First-principles data

With r2SCAN, harmonic, we obtain for NdZnSbO [P4/nmm] (element: Zn) a min. optical phonon freq. at Γ (DFT-r2SCAN, neg. if imag.) of 54 cm-1, a r2SCAN wavenumber of the highest optical mode at Γ excluding the non-analytical term of 441 cm-1, a r2SCAN frequency of the softest cell-doubling mode (imaginary shown as negative) of 20 cm-1, a largest imaginary phonon frequency (r2SCAN, given as negative, 0 if none) of 0 cm-1, a maximum phonon wavenumber at the r2SCAN level of 515 cm-1 and an average phonon frequency ⟨ω⟩ calculated with r2SCAN of 184 cm-1.
With r2SCAN+rVV10, we obtain for Rb2Al2Sb3 [C2/m] a ⟨q_Bader⟩(Rb) of 0.74 e, a ⟨q_Bader⟩(Al) of 1.57 e and a ⟨q_Bader⟩(Sb) of -1.54 e.
Calculations on Zn3Ga2Se6 [R3] with hybrid DFT (HSE06) yield a computed min. direct gap of 2.23 eV and a bandgap calculated with spin–orbit coupling (SOC) of 2.14 eV.
With DFT (r2SCAN), we obtain for KCa2Nb3O10 [P21/m] a Nb–O nearest-neighbor distance of 1.76 Å, a Ca–O nearest-neighbor distance of 2.30 Å and a K–O nearest-neighbor distance of 2.73 Å.